Simulation summary

At the rev-vdW-DF2 level, a neutral S vacancy (site 4 of 4) in TaMo2SnS8 (P-6m2) (36-atom cell) shows a density of electronic states g(E) within roughly 0.4 eV on either side of the Fermi level of 0.184 states/eV per atom.
According to r2SCAN+rVV10, monoclinic barium diselenide (C2/m, no. 12) has an energy spacing of the two uppermost valence bands of 0.95 eV.
According to DFT (r2SCAN), orthorhombic Ru3Al2Si (100) (Cmmm, no. 65) has an E_surf of 2.33 J/m2.
At the DFT (r2SCAN) level, monoclinic FeRuSb4 (P2/m, no. 10) shows a Fermi-level DOS projected onto Fe 3d orbitals (per eV per Fe atom) of 0.73, a Fermi-level DOS projected onto Ru 4d orbitals (per eV per Ru atom) of 0.18, a Fermi-level DOS projected onto Sb 5s orbitals (per eV per Sb atom) of 0.009 and a Fermi-level DOS projected onto Sb 5p orbitals (per eV per Sb atom) of 0.11.
At the PBEsol+D3 level, rhombohedral InAu2Sb (11-20) (R-3m, no. 166) (slab thickness = 10.4 Å) (remark: doubtful: the cell's symmetry or starting geometry may have kept it from a lower structure) shows a density of electronic states g(E) within roughly 0.2 eV on either side of the Fermi level of 0.531 states/eV per atom.
At the DFT (r2SCAN) level, tetragonal HfNbSn4 (I4/mcm, no. 140) shows a hafnium electric field gradient (V_zz) of -31.5 ×10²¹ V/m², a Hf-site field-gradient asymmetry parameter of 0.00, a magnitude of e²qQ/h at the Hf site of 2567 MHz, a highest-frequency Hf NQR line of 550 MHz, a niobium electric field gradient (V_zz) of -3.43 ×10²¹ V/m² and a Nb-site field-gradient asymmetry parameter of 0.00.
At the r2SCAN+rVV10 level, tetragonal Rb4SeS (P4/mmm, no. 123) shows an energy above the convex hull of 4 meV per atom, an atomization energy per atom of 2.76 eV/atom and a density of 3.12 g/cm³.
According to r2SCAN+rVV10, I-42d CuInS2(110) on I-42d ZnSnP2(110) (remark: not checked against measurements) has a hole barrier from CuInS2 into ZnSnP2 of 0.18 eV and an electron barrier from ZnSnP2 into CuInS2 of -0.76 eV.
At the DFT (r2SCAN) level, Sn2GeF6 (P-1) shows an elastic constant C45 of 2.4 GPa, an elastic constant C46 of -0.3 GPa and an elastic constant C56 of 0.7 GPa.
According to DFT (r2SCAN), tetragonal Ba2PdAu3Al4 (P-4m2, no. 115) has a per-atom electron population of the occupied Al(3p) states of 2.4 and an occupied Al 3p band center relative to the Fermi level of -2.81 eV.
At the r2SCAN with HSE06 band edges level, a N_O center in orthorhombic Mg3ZnO4 (Pmmm, no. 47) (Wyckoff 2s, x = 0.5, y = 0, z = 0.24) shows a trap level E_t − E_v (-/0) of 1.84 eV and a trap depth E_c − E_t (-/0) of 3.04 eV.
According to DFT (r2SCAN), Fe2Al2Si3 (C2/m) has a formation energy from the elements of -0.20 eV/atom.